First-principles data

## HoTi₆Sn₄ [R-3m]
r2SCAN+rVV10 results
unit cell volume (hexagonal axes): 657.7 Å³
number of atoms in the cell: 33

## CaCu2Si2 [I4/mmm]
r2SCAN+rVV10 results
unit-cell volume (Z = 2): 159.1 Å³

## wolframite-type NiWO₄
optB86b-vdW results
cell volume: 126.7 Å³
number of atoms in the cell: 12

## Cs₂HgGeSe₄ [I-42m]
PBEsol results
volume of the conventional unit cell (Z = 2): 505.2 Å³

## Zn₄Ni₂GeO₈ [I4/mmm]
PBEsol results
unit cell volume: 297.3 Å³
number of atoms in the cell: 30

## C₁₀H₁₂N₄OS [P-1]
r2SCAN+rVV10 results
volume of the unit cell: 518.0 Å³
number of formula units Z: 2
volume per atom: 9.250 Å³

## Zr₂NbCN₂ [P3m1]
PBEsol results
unit-cell volume: 69.54 Å³
number of formula units Z: 1

## MgHgO₂ [P3m1]
SevenNet-l3i5 (machine-learned potential) results
unit-cell volume: 61.07 Å³
number of formula units Z: 1

## PbGe₉ [I-4m2]
MACE-MPA-0 (machine-learned potential) results
unit cell volume (20 atoms): 499.4 Å³
volume per atom: 24.97 Å³

## Cd₂Sn₂SSe₃ [P3m1]
PBEsol results
cell volume V: 242.4 Å³
number of atoms in the cell: 8
volume per atom: 30.30 Å³

## InGa6As7 [R3m]
MACE-MPA-0 (machine-learned potential) results
conventional cell volume (hexagonal axes, Z = 3): 1029 Å³

## Hf₂ZrBC₂ [P3m1]
PET-OMAD-S (machine-learned potential) results
unit-cell volume: 77.39 Å³
number of formula units Z: 1

## Nb₆InGa [Pm-3]
PBEsol results
unit cell volume: 139.7 Å³
number of atoms in the cell: 8

## GeSc₂Se₂Te₂ [I-4m2]
WC results
unit-cell volume (Z = 2): 360.3 Å³
volume per atom: 25.74 Å³

## Sr₂ZrHfO₆ [I4/m]
MACE-MPA-0 (machine-learned potential) results
conventional cell volume: 283.6 Å³
number of formula units Z: 2

## Ti₂GeO₆ [C2]
rigid-ion Morse (force field) results
remark: doubtful
cell volume (18 atoms): 332.5 Å³